{"formula": "La5In2Bi", "sg": "I4/mcm", "xc": "r2SCAN meta-GGA", "saturation magnetic polarisation Js [T]": 0.005, "DOS spin polarization at EF [%]": 7}
{"formula": "SrPuO2(TeO3)2", "sg": "C2/m", "xc": "r²SCAN+rVV10", "saturation magnetic polarisation Js [T]": 0.12}
{"formula": "Y2RuSi2", "sg": "C2/m", "xc": "r2SCAN meta-GGA", "saturation magnetic polarisation Js [T]": 0.032, "DOS spin polarization at EF [%]": 45}
{"formula": "Na3PaNp2N6", "sg": "C2/m", "xc": "r2SCAN meta-GGA", "saturation magnetic polarisation Js [T]": 0.25}
{"formula": "AgMnTe4", "sg": "C2/m", "xc": "r²SCAN+rVV10", "saturation magnetic polarisation Js [T]": 0.27, "DOS spin polarization at EF [%]": 28}
{"formula": "CsPu2F8", "sg": "C2/m", "xc": "r²SCAN+U", "saturation magnetic polarisation Js [T]": 0.58, "DOS spin polarization at EF [%]": 100}
{"formula": "Tl3WI2Cl6", "sg": "P-1", "xc": "r²SCAN+U+rVV10", "saturation magnetic polarisation Js [T]": 0.031, "DOS spin polarization at EF [%]": 62}
{"formula": "Sc2Co5NiB2", "sg": "P4/mbm", "xc": "r2SCAN meta-GGA", "saturation magnetic polarisation Js [T]": 0.31, "DOS spin polarization at EF [%]": -44}
{"formula": "Ti5CoAs2", "sg": "I4/mcm", "xc": "r2SCAN meta-GGA", "saturation magnetic polarisation Js [T]": 0.17, "DOS spin polarization at EF [%]": 7}
{"formula": "Ce4TiO4S4", "sg": "C2/m", "xc": "r2SCAN meta-GGA", "saturation magnetic polarisation Js [T]": 0.18, "DOS spin polarization at EF [%]": 100}
{"formula": "Cs4Ce3PuSe8", "sg": "R-3m", "xc": "r²SCAN+rVV10", "saturation magnetic polarisation Js [T]": 0.13}
{"formula": "Sc2Ni3Rh3", "sg": "Pmmm", "xc": "r2SCAN meta-GGA", "saturation magnetic polarisation Js [T]": 0.27, "DOS spin polarization at EF [%]": -26}
{"formula": "Na2Tl3RuO6", "sg": "C2/m", "xc": "r2SCAN meta-GGA", "saturation magnetic polarisation Js [T]": 0.084, "DOS spin polarization at EF [%]": 47}
{"formula": "CsK2P2", "sg": "C2/m", "xc": "r²SCAN+rVV10", "saturation magnetic polarisation Js [T]": 0.038, "DOS spin polarization at EF [%]": -80}
{"formula": "Ag5Br5Cl2", "sg": "P-1", "xc": "r²SCAN+rVV10", "saturation magnetic polarisation Js [T]": 0.039, "DOS spin polarization at EF [%]": -1}
{"formula": "Ce6AmO12", "sg": "R-3", "xc": "r²SCAN+U", "saturation magnetic polarisation Js [T]": 0.36, "DOS spin polarization at EF [%]": 100}
{"formula": "LiCuMnO4", "sg": "Imma", "xc": "r²SCAN+U", "saturation magnetic polarisation Js [T]": 0.17}
{"formula": "FeNiPt6", "sg": "P4/mmm", "xc": "r2SCAN meta-GGA", "saturation magnetic polarisation Js [T]": 0.62, "DOS spin polarization at EF [%]": -12}
{"formula": "Zr2Co3Ni", "sg": "R-3m", "xc": "r2SCAN meta-GGA", "saturation magnetic polarisation Js [T]": 0.46, "DOS spin polarization at EF [%]": -4}
{"formula": "ScNiRuP2", "sg": "I-4m2", "xc": "r2SCAN meta-GGA", "saturation magnetic polarisation Js [T]": 0.032, "DOS spin polarization at EF [%]": 7}
{"formula": "SrEuCu2S2F2", "sg": "P4mm", "xc": "r2SCAN meta-GGA", "saturation magnetic polarisation Js [T]": 0.62}
{"formula": "YbPt4Hg", "sg": "F-43m", "xc": "r2SCAN meta-GGA", "saturation magnetic polarisation Js [T]": 0.042, "DOS spin polarization at EF [%]": -63}
{"formula": "FePdTeO6", "sg": "P42nm", "xc": "r²SCAN+U", "saturation magnetic polarisation Js [T]": 0.46}
{"formula": "Mg7Mn", "sg": "P-6m2", "xc": "r2SCAN meta-GGA", "saturation magnetic polarisation Js [T]": 0.28, "DOS spin polarization at EF [%]": -15}